DFT results

| Compound | Symmetry | System | Functional | Result |
|---|---|---|---|---|
| monoclinic Mg3Zn2Te5 | Cm | on the lattice of Cd3Zn2Te5 | PBEsol | hole mass (harmonic mean over directions) 0.304 m_e |
| tetragonal KCo2N2 | I4/mcm | - | r²SCAN | density 3.64 g/cm³; energy above competing phases 95 meV/atom; cohesive energy 4.01 eV/atom; states at Fermi level 0.14 per eV per atom |
| tetragonal AgMn2GeTe4 | I-42m | at 300 K | r2SCAN+rVV10 | median free path (heat carriers) 26 nm; median speed (heat carriers) 1.3 km/s; median lifetime (heat carriers) 18 ps |
| Ba5Co5O14 | P-3m1 | - | r2SCAN+rVV10 | volume 13 Å³/atom |